Computed values

compound  space group  theory  result
BaTm2ZnO5  Pnma  PBE  cell volume V (Z = 4) 492.1 Å³
KTcO<sub>4</sub>  Pbcn  r2SCAN+rVV10  unit cell volume 408.0 Å³; number of formula units Z 4
HfTi<sub>3</sub>S<sub>7</sub>O  Amm2  PBE  conventional cell volume (24 atoms) 470.2 Å³; volume per atom 19.59 Å³
LuSc<sub>2</sub>S<sub>3</sub>  P-3m1  MS1  unit cell volume (6 atoms) 110.7 Å³
Zr<sub>4</sub>AuIn<sub>3</sub>  P4/mmm  r2SCAN  cell volume V 170.4 Å³; number of atoms in the cell 8
wurtzite ZnSe  P63mc  LDA  conventional cell volume 89.22 Å³; number of formula units Z 2
SiP<sub>2</sub>O<sub>6</sub>F<sub>2</sub>  P-3  r2SCAN+D3(BJ)  unit cell volume 122.9 Å³; number of formula units Z 1; volume per atom 11.17 Å³
Ni3Pd11Sb2  Pmmn  r2SCAN  unit cell volume (32 atoms) 471.4 Å³
Fe<sub>5</sub>CoNi<sub>2</sub>B<sub>8</sub>  Pm  PBEsol  unit-cell volume 122.9 Å³; number of formula units Z 1
Ag2HgBr2I2  P1  r2SCAN+SOC  unit cell volume 245.2 Å³; number of atoms in the cell 7
Ag<sub>4</sub>BC  P4/mmm  mBEEF  volume of the unit cell (6 atoms) 87.37 Å³
W<sub>6</sub>AlGa<sub>2</sub>C<sub>3</sub>  Cm  PBEsol  cell volume 311.7 Å³; number of formula units Z 2
(C4H8Se2)(C2I2)  C2/m  r2SCAN+D4  cell volume 574.6 Å³; number of atoms in the cell 36
RuSe2  Pa-3  PET-OMat-S (machine-learned potential)  unit cell volume 215.7 Å³; number of atoms in the cell 12; volume per atom 17.97 Å³
Bi<sub>4</sub>As<sub>2</sub>Se<sub>3</sub>  P-3m1  r2SCAN  conventional cell volume (Z = 1) 267.2 Å³
hexagonal Bi2Ge2Te5  P-3m1  r2SCAN+D4  cell volume V 285.8 Å³; number of atoms in the cell 9